Within r²SCAN, Ga1 In1 Sc1 Zn1 (Pmmm, No. 47) is found to have a real dielectric function ε1(633 nm) of -10 and an imaginary part of the relative permittivity at 633 nm of 38. Ba3Au2Zn (P4/mmm) was studied in r²SCAN, where its real dielectric function ε1(633 nm) equals -3.4 and its imaginary part of the relative permittivity at 633 nm equals 6.7. Within r2SCAN+rVV10, In1 La1 Sb2 (P4/mmm, No. 123) is found to have a real dielectric function ε1(633 nm) of -9.5 and an imaginary part of the relative permittivity at 633 nm of 11. Within r²SCAN, Co7 Pd1 (Fm3̄m, No. 225) is found to have a real dielectric function ε1(633 nm) of -7.7 and an imaginary part of the relative permittivity at 633 nm of 18. Ca2IrSi3 (Fmmm) was studied in r²SCAN, where its real dielectric function ε1(633 nm) equals 0.34 and its imaginary part of the relative permittivity at 633 nm equals 10. SrAuIn (P-62m) was studied in r²SCAN, where its real dielectric function ε1(633 nm) equals -9.9 and its imaginary part of the relative permittivity at 633 nm equals 15. Within r²SCAN, Al1 C2 Sn1 V4 (P6̄m2, No. 187) is found to have a real dielectric function ε1(633 nm) of 6.0 and an imaginary part of the relative permittivity at 633 nm of 22. Within r²SCAN, SrCoNi2 (R-3m) is found to have a real dielectric function ε1(633 nm) of -2.2 and an imaginary part of the relative permittivity at 633 nm of 13.